Simulation summary

As2Ba2O2Zn3 (No. 139) by PBEsol+D3 → unit cell volume (Z = 2) 327.5 Å³